At the r2SCANh level, Zn16Al15SbO16N16 in Cm, monoclinic shows a total spin moment of 0.00 μB per formula unit. At the HSE06 level, UNi4In in F-43m, cubic (remark: other calculations of this phase find no net moment) shows a total spin moment of 3.53 μB per formula unit. According to PBE, AgAsS2 in P21, monoclinic has a total spin moment of 0.00 μB per formula unit. At the r2SCAN level, BaZn(CN)4 in P2/c, monoclinic shows a total spin moment of 0.00 μB per formula unit. At the PBEsol level, CrSi2-type tantalum digermanide shows a total spin moment of 0.00 μB per formula unit. At the PBEsol level, V2MnFe in P4/mmm, tetragonal shows a total spin moment of 0.50 μB per formula unit. At the r2SCAN level, CeB2C in R-3m, rhombohedral shows a total spin moment of 0.00 μB per formula unit. According to r2SCAN+U, LaAc3Fe4O12 in Pm, monoclinic has a total spin moment of 0.00 μB per formula unit. According to r2SCAN+U, Sr2Co(SeO3)3 in P-1, triclinic has a total spin moment of 0.00 μB per formula unit. According to HSE06, Co2BiO6 in P-31m, trigonal has a total spin moment of 1.01 μB per formula unit. According to r2SCAN, Ti2TaFe in I4/mmm, tetragonal has a total spin moment of 0.48 μB per formula unit. According to PBEsol+SOC, TiFeN in P4/nmm, tetragonal (remark: other calculations of this phase find no net moment) has a total spin moment of 2.24 μB per formula unit.